First-principles data

formula; space group; method; average imaginary part of the interband relative permittivity (800–2500 nm)
RuPdIn2; P4/mmm; r2SCAN; 17
Ca2LaRhPt2Pb3; Amm2; r2SCAN; 28
Pd6Pt2Al; P4_2/mnm; r2SCAN; 49
CaRhIrP2; C2/m; r2SCAN; 21
YNb2Ga2; I4/mmm; r2SCAN; 20
Y3HfP4; Cmmm; r2SCAN; 2.7
Pd4PtZn5; P4/mmm; r2SCAN; 13
Nb5RuIr4; P4/mmm; r2SCAN; 24
V2B; Fddd; r2SCAN; 40
Ba5Ag2N2; C2/m; r2SCAN+rVV10; 13
Ag8Au3; C2/m; r2SCAN; 19
TiTaPdCu; P4mm; r2SCAN; 25
Sr2LaIn2Sb4; C2/m; r2SCAN+rVV10; 12
HfTiCAs; P-6m2; r2SCAN; 16
La2Au4GaSi3; P-4m2; r2SCAN; 21
LaAu2As2; Cmcm; r2SCAN; 22
CaCrCuAs2; I-4m2; r2SCAN; 14
Ca2Pd2Au15; R-3m; r2SCAN; 23
YCo; R-3m; r2SCAN+rVV10; 28
CaScCu2Ga2; P-3m1; r2SCAN; 17
TiCr2Ni9; P4/mmm; r2SCAN; 49
YbGa2Al2; I4/mmm; r2SCAN; 38
NbZn; P4/mmm; r2SCAN; 23
Sr2GaGe; P2_1/m; r2SCAN; 8.5
Y4BiSb2As; P2/m; r2SCAN+rVV10; 8.5
MgVB3; Cmcm; r2SCAN; 23
CrBe12; I4/mmm; r2SCAN; 26
Hf6SnC; R-3; r2SCAN; 32
Sc4TiN4; I4/m; r2SCAN; 20
BaRu2Al9; P6/mmm; r2SCAN; 21
Sr2RhIrGe2; Ibam; r2SCAN+rVV10; 16
Ni2Si3; P6_3/mmc; r2SCAN; 20